First-principles data

formula & space group & method & remark & mixing energy relative to CsCl and RbCl in the Pm$\bar{3}$m structure [meV atom⁻¹] \\
\hline
Cs2RbCl3 & P-3m1 & WC & doubtful: it includes the strain energy of another functional's geometry & 6.342 \\